First-principles data

We ran r2SCAN+rVV10 on monoclinic C2H3K2O5P (space group P2_1/c) (temp. 300 K) and found that its median v_g of heat-carrying phonons is 2.4 km/s.